Calculated properties

At the r2SCAN+rVV10 shifted to the HSE06 gap level, C2H3CuN4 (P2_1/c) shows a photon energy hν at the 1 per micron onset of direct absorption of 4.19 eV, a calculated absorption edge offset above E_g of 0.16 eV, a photon energy hν at the 10 per micron onset of direct absorption of 4.76 eV, a 589 nm absorption coefficient due to k-conserving transitions of 0.00 per μm and a limiting efficiency of a 0.5-micrometre-thick solar cell based on the direct absorption spectrum of 0.0 %.